DFT results

## Tc₂ScSiC (Cmcm, No. 63), partner: GaN(10-10), face: (0 1 0)
r²SCAN+rVV10 results
work of adhesion to GaN(10−10) by r2SCAN+rVV10: 2.10 J/m²